Calculated properties

DFT-r2SCAN run on orthorhombic PdBi [Cmc2_1] finished: volume of the unit cell = 686.4 Å³, number of atoms in the cell = 32
WC run on rhombohedral Cs2ZrBr3I3 [R3m] finished: volume of the unit cell (hexagonal axes, 27 atoms) = 1050 Å³, volume per atom = 38.89 Å³
r²SCAN+rVV10 run on cubic Ca3SnSe4 [Pm-3m] finished: volume of the unit cell = 208.6 Å³, number of formula units Z = 1
DFT-HSE06 run on PbSi5 [C2/m] finished: volume of the unit cell = 546.4 Å³, number of atoms in the cell = 24, volume per atom = 22.77 Å³